## Sc2SiS in No. 166
DFT-PBEsol results
lowest zone-center optical phonon frequency (negative if imaginary): 194.5 1/cm

## CdHg2SeTe2 in P3m1
PET-OMat-S (machine-learned potential) results
lowest zone-center optical phonon frequency (negative if imaginary): 20.38 1/cm
orientation-averaged phonon thermal conductivity at room temperature: 0.989 W m⁻¹ K⁻¹
in-plane (⊥ c) lattice thermal conductivity at room temperature: 1.025 W m⁻¹ K⁻¹
c-axis component of the lattice thermal conductivity tensor at room temperature: 0.916 W m⁻¹ K⁻¹
average κL at room temperature (isotopically pure): 0.993 W m⁻¹ K⁻¹

## Ge3SeTe2 in No. 156, (0001) in-plane biaxial strain of +2.4%, no out-of-plane cell relaxation
PET-OMat-S (machine-learned potential) results
lowest zone-center optical phonon frequency (negative if imaginary): 41.37 1/cm

## SiHBr3 in No. 173, at p = 4 GPa
vdW-DF-cx results
lowest zone-center optical phonon frequency (negative if imaginary): 63.16 1/cm

## CaLiScIn in No. 216
BEEF-vdW results
lowest zone-center optical phonon frequency (negative if imaginary): 77.36 1/cm

## Ti5GaAl4 in P4/mmm
DFT-PBEsol results
lowest zone-center optical phonon frequency (negative if imaginary): 79.50 1/cm
ab-plane electron-phonon resistivity at room temperature: 16.00 uOhm cm
phonon resistivity ρph parallel to c at room temperature: 36.24 uOhm cm
e-ph coupling constant: 0.403
electronic mean free path at room temperature: 5.197 nm

## Ge2LaNbO6 in No. 146
r2SCAN+rVV10 results
lowest zone-center optical phonon frequency (negative if imaginary): -53.35 1/cm

## BaNiRhP2 in No. 119
AM05 results
lowest zone-center optical phonon frequency (negative if imaginary): 93.64 1/cm

## Ca3MgCu2 in No. 123, (100) in-plane biaxial strain of +1%, no out-of-plane cell relaxation
DFT-HSE06 results
lowest zone-center optical phonon frequency (negative if imaginary): 64.60 1/cm

## Ti3Ru2Sn3 in No. 189
DFT-PBEsol results
lowest zone-center optical phonon frequency (negative if imaginary): 81.02 1/cm

## Sr2ZnGa3 in Pmm2
PET-OMAD-S (machine-learned potential) results
lowest zone-center optical phonon frequency (negative if imaginary): 73.02 1/cm

## Au4AgIn in No. 12
PET-OMat-S (machine-learned potential) results
lowest zone-center optical phonon frequency (negative if imaginary): 47.94 1/cm

## wurtzite boron nitride, [1-100], [11-20] shear strain component = +1.12%
MACE-MPA-0+D3(BJ) (machine-learned potential) results
lowest zone-center optical phonon frequency (negative if imaginary): 485.6 1/cm

## ordered Mg0.75Zn0.25O in No. 187
DFT-PBEsol results
lowest zone-center optical phonon frequency (negative if imaginary): 149.6 1/cm
orientation-averaged phonon thermal conductivity at room temperature: 29.20 W m⁻¹ K⁻¹
in-plane (⊥ c) lattice thermal conductivity at room temperature: 26.07 W m⁻¹ K⁻¹
c-axis component of the lattice thermal conductivity tensor at room temperature: 35.45 W m⁻¹ K⁻¹
average κL at room temperature (isotopically pure): 30.36 W m⁻¹ K⁻¹

## InSbS3 in No. 36, +1.2% uniaxial strain parallel to [010]
r2SCAN+D3(BJ) results
lowest zone-center optical phonon frequency (negative if imaginary): 29.02 1/cm

## HgCdSe2 in R3m
DFT-r2SCAN results
lowest zone-center optical phonon frequency (negative if imaginary): 18.52 1/cm

## NbTaW2Si2 in No. 42
HSE12s results
lowest zone-center optical phonon frequency (negative if imaginary): 88.79 1/cm

## In2Al5As4P3 in No. 160
DFT-PBEsol results
lowest zone-center optical phonon frequency (negative if imaginary): 32.94 1/cm

## KLaSe2 in No. 194
DFT-r2SCAN results
lowest zone-center optical phonon frequency (negative if imaginary): 30.71 1/cm
orientationally averaged electronic relative permittivity εr,∞: 4.787
static refractive index n(0) averaged over directions: 2.188
Δn (ne − no): -0.280

## ScMgPd6 in P4/mmm
PET-MAD-S 1.6 (machine-learned potential) results
lowest zone-center optical phonon frequency (negative if imaginary): 91.86 1/cm

## ordered Mg0.6Hg0.4Te in No. 160
DFT-PBEsol results
lowest zone-center optical phonon frequency (negative if imaginary): 15.87 1/cm

## PoAlGaS4 in I-4
DFT-r2SCAN results
lowest zone-center optical phonon frequency (negative if imaginary): 96.75 1/cm
orientationally averaged electronic relative permittivity εr,∞: 6.217
static refractive index n(0) averaged over directions: 2.493
Δn (ne − no): -0.409

## Ca3Al2Se6 in No. 146
DFT-r2SCAN results
lowest zone-center optical phonon frequency (negative if imaginary): 42.21 1/cm
orientationally averaged electronic relative permittivity εr,∞: 4.774
static refractive index n(0) averaged over directions: 2.185
Δn (ne − no): -0.025

## SrPdZn2In in No. 44
DFT-PBEsol results
lowest zone-center optical phonon frequency (negative if imaginary): 76.35 1/cm
e-ph coupling constant: 0.531
electronic mean free path at room temperature: 6.513 nm

## Li2Mg2InGaO6 in No. 5
DFT-HSE06 results
lowest zone-center optical phonon frequency (negative if imaginary): 163.9 1/cm

## LiVCoAl in No. 216, (001)-plane biaxial strain: +2.4%
DFT-PBEsol results
lowest zone-center optical phonon frequency (negative if imaginary): 220.3 1/cm

## SrYScTe4 in No. 10
DFT-PBEsol results
lowest zone-center optical phonon frequency (negative if imaginary): 45.27 1/cm

## TaNi5 in No. 65, lattice fixed to that of VNi5
DFT-PBEsol results
lowest zone-center optical phonon frequency (negative if imaginary): 169.8 1/cm

## VInO2 in R-3m
DFT-HSE06 results
remark: doubtful: the cells may be in different spin or electronic states, so their differences needn't come from the stated change
lowest zone-center optical phonon frequency (negative if imaginary): 68.68 1/cm

## K2CdTiO4 in No. 82
r2SCAN+D3(BJ)-ATM results
lowest zone-center optical phonon frequency (negative if imaginary): 81.94 1/cm
orientationally averaged electronic relative permittivity εr,∞: 3.169
static refractive index n(0) averaged over directions: 1.780
Δn (ne − no): -0.049

## zinc-blende silicon carbide, (111) in-plane biaxial strain of +1%, no out-of-plane cell relaxation
DFT-r2SCAN results
lowest zone-center optical phonon frequency (negative if imaginary): 776.2 1/cm

## RbKAlF5 in No. 47
r2SCAN+D3(BJ)-ATM results
lowest zone-center optical phonon frequency (negative if imaginary): 74.97 1/cm
orientationally averaged electronic relative permittivity εr,∞: 1.849
static refractive index n(0) averaged over directions: 1.360